Simulation summary

| Formula | Case | Theory | Lowest optical phonon at the zone centre (negative if imaginary) [cm⁻¹] |
|---|---|---|---|
| nine-layer rhombohedral barium ruthenate | +5.4% shear strain between [1-100] and [11-20] | DFT (r2SCAN) | 69.35 |